Calculated properties

compound  space group  case  theory  remark  result
La3In4Ge  I4/mcm  dilute Sr solute  r2SCAN  it replaces La  heat of solution at saturation 0.71 eV; change of volume 4.8 Å³ per solute atom
CaMnBi₂  P4/nmm, #129  dilute Te solute  r²SCAN+rVV10  it replaces Bi  heat of solution at saturation 1.06 eV; change of volume -0.8 Å³ per solute atom
HfB₁₂  Fm3̄m, #225  dilute Cr solute  r2SCAN  it replaces Hf  heat of solution at saturation 1.39 eV; change of volume -1.0 Å³ per solute atom; solute moment 2.7 μB
InBi  P4/nmm, #129  dilute Mo solute  r²SCAN+rVV10  it replaces In  heat of solution at saturation 2.62 eV; change of volume -4.8 Å³ per solute atom; solute moment 2.0 μB
Ni2Si  Pnma  dilute V solute  r2SCAN  it replaces Ni  heat of solution at saturation 0.72 eV; change of volume 5.1 Å³ per solute atom; solute moment 1.4 μB
NbP  I4₁md, #109  dilute Mn solute  r2SCAN  it replaces Nb  heat of solution at saturation 1.12 eV; change of volume -1.9 Å³ per solute atom; solute moment 3.3 μB
Ti₂CN  P4/mmm, #123  dilute O_N  r2SCAN  -  heat of solution at saturation 0.03 eV; change of volume 0.8 Å³ per solute atom
CrB₄  Pnnm, #58  dilute Pt solute  r2SCAN  it replaces Cr  heat of solution at saturation 2.67 eV; change of volume 6.7 Å³ per solute atom
Mn₃IrGe  P2₁3, #198  dilute W solute  r2SCAN  it replaces Mn  heat of solution at saturation 0.99 eV; change of volume 0.1 Å³ per solute atom; solute moment -0.2 μB
L12-ordered NiPt₃  -  dilute Pd solute  r2SCAN  it replaces Ni  heat of solution at saturation 0.04 eV; change of volume 4.0 Å³ per solute atom; solute moment 0.2 μB
MnP-type PdSi  Pnma, #62  dilute Co solute  r2SCAN  it replaces Pd  heat of solution at saturation 0.52 eV; change of volume -6.7 Å³ per solute atom
beta1-Cu₃Al  Fm3̄m, #225  dilute Bi solute  r2SCAN  it replaces Al  heat of solution at saturation 2.01 eV; change of volume 14.3 Å³ per solute atom
θ-TaN  P6̄m2, #187  dilute Co solute  r2SCAN  it replaces Ta  heat of solution at saturation 2.01 eV; change of volume -2.7 Å³ per solute atom; solute moment 1.6 μB
Cr₅Ge₃  I4/mcm, #140  dilute B_Ge  r2SCAN  -  heat of solution at saturation 1.25 eV; change of volume -16.1 Å³ per solute atom
Dy₅Ge₃C  P6₃/mcm, #193  dilute O_C  r2SCAN  Another defect let the crystal relax to a form that is 6 meV per atom lower, so the crystal may be unstable, though in a metal so small a gain may come from the sampling of k-points  heat of solution at saturation -0.40 eV; change of volume -8.8 Å³ per solute atom
Pd3S  Cmcm  dilute Al solute  r2SCAN  it replaces Pd  heat of solution at saturation 1.30 eV; change of volume -0.3 Å³ per solute atom